Simulation summary

r²SCAN+rVV10 predicts that rhombohedral AlCa2Ir in R3m, no. 160 has an enthalpy of formation of -0.5 eV atom⁻¹. HSE06 hybrid DFT predicts that NaGaP in C2/m has an enthalpy of formation of -0.5 eV atom⁻¹. r2SCAN meta-GGA gives SrGd2Al2O7 in I4/mmm an enthalpy of formation of -3.5 eV atom⁻¹. r2SCAN meta-GGA gives orthorhombic CuHf3N in Cmcm, no. 63 an enthalpy of formation of -0.9 eV atom⁻¹. r2SCAN meta-GGA predicts that rooseveltite (bismuth(III) arsenate) has an enthalpy of formation of -1.4 eV atom⁻¹. Experimentally, BiAsO4 (phase not stated) has a formation enthalpy of -1.3736 eV/atom (298.15 K). r²SCAN+rVV10 gives KNa2BiI6 in C2 an enthalpy of formation of -1.1 eV atom⁻¹. DFT-LDA gives orthorhombic Co2HfSc3 in Fmm2, no. 42 (remark: doubtful: it includes the strain energy of another functional's geometry) an enthalpy of formation of -0.3 eV atom⁻¹. r2SCAN meta-GGA gives tetragonal Cu3O4 in I4_1/a, no. 88 an enthalpy of formation of -0.6 eV atom⁻¹. r²SCAN+rVV10 predicts that KYCuBr5 in C2/c has an enthalpy of formation of -1.6 eV atom⁻¹. r2SCAN meta-GGA gives orthorhombic B2Os2Y in Fddd, no. 70 an enthalpy of formation of -0.5 eV atom⁻¹. DFT (PBEsol) gives tetragonal O4SiSn in P4_122, no. 91 an enthalpy of formation of -2.0 eV atom⁻¹. DFT (PBEsol) gives K2Au2SnS4 in P-1 an enthalpy of formation of -0.7 eV atom⁻¹. r²SCAN+U gives tetragonal AlCoCuO4 in P4_1, no. 76 an enthalpy of formation of -1.9 eV atom⁻¹. HSE06 hybrid DFT predicts that chalcopyrite ZnSnAs2 in I-42d has an enthalpy of formation of -0.3 eV atom⁻¹. As measured, it has a formation enthalpy of -58.6 kJ/mol. r²SCAN+rVV10 predicts that trigonal CdHSbSr in P3m1, no. 156 has an enthalpy of formation of -0.7 eV atom⁻¹. SG4 predicts that monoclinic BiCs2LaSe4 in P2/m, no. 10 (remark: doubtful: it includes the strain energy of another functional's geometry) has an enthalpy of formation of -1.2 eV atom⁻¹.